With r²SCAN, we obtain for MoNi3 in Pm-3n a cell volume V (Z = 2) of 94.12 Å³ and a volume per atom of 11.76 Å³.